Simulation summary

Compound; Space group; Case; Functional; Cleaving energy [J/m2]
Ta3WSe8; Cm; sheet, 1 layer; r²SCAN+D3(BJ); 0.5
CaFAt; P4/nmm; nanosheet, 1 layer thick; PET-MAD-S 1.6+D3(BJ) (machine-learned potential); 0.2
α-MgCl2; R-3m; sheet, 2 layers; r²SCAN+D3(BJ); 0.2
Hf2VSe3Te3; Cm; nanosheet, 1 layer thick; rVV10; 0.4